Within r2SCAN meta-GGA, the Au2GaIn(1 0 0) surface (No. 11) (Ga termination above In) is found to have a work function of 4.27 eV. S3Sb8Se9 (No. 2) was studied in r2SCAN+rVV10, where its formation energy equals -0.29 eV per atom. GeTe4Ti (No. 36) was studied in AMSET without the carriers' screening of phonons (r2SCAN's bands fitted to HSE06's, with spin-orbit coupling), where its mobility of holes at 600 K by AMSET equals 57 cm²/(V s), its peak power factor with holes at 600 K by AMSET equals 23.3 μW/(cm K²), its Seebeck coefficient with 10¹⁹ holes per cm³ at 600 K by AMSET equals 343 μV/K, its peak figure of merit with holes at 600 K for an assumed lattice equals 0.70, its mobility of holes at 600 K by AMSET along the second-best axis equals 61 cm²/(V s) and its rate at which polar phonons scatter holes in the pure crystal at 600 K equals 43.3 per ps. Within r2SCAN + SOC, holes in CuS2ScSeSr (No. 63) (remark: The undoped crystal's own electrons and holes change the coefficient by 10 μV/K or more up to 10¹⁸ per cm³ at 900 K, and the second set's often at heavier doping and lower temperature too. Those values hang on the gap, and on giving electrons and holes the same relaxation time. r2SCAN usually makes a gap too narrow. HSE06 gives these bands a gap of 1.68 eV) is found to have a Seebeck coefficient at 300 K (doping 1e+18 per cm³) of 496 μV/K, a Seebeck coefficient at 300 K (doping 1e+19 per cm³) of 303 μV/K, a Seebeck coefficient at 300 K (doping 1e+20 per cm³) of 146 μV/K and a Seebeck coefficient at 300 K (doping 1e+21 per cm³) of 59 μV/K. Ag3FeNi12 (No. 123) was studied in PET-OMat-S (machine-learned potential), where its bulk modulus equals 170 GPa. CrF6GaIn (No. 5) was studied in r2SCAN+U and HSE06, where its largest longitudinal e equals 0.27 C/m², its largest longitudinal d equals 7.9 pC/N, its largest shear d equals 14.6 pC/N, its size of hydrostatic d equals 8.3 pC/N, its largest longitudinal g equals 91.7 mV m/N and its largest thickness coupling k2 equals 1.8 %. Al2Ga2In3P7 (No. 44) was studied in SevenNet-0 (machine-learned potential), where its lowest optical phonon at the zone centre (negative if imaginary) equals 51.34 cm⁻¹. Ag3Se2TaTe2 (No. 35) was studied in r2SCAN+rVV10, where its volume equals 30.5 Å³ per atom.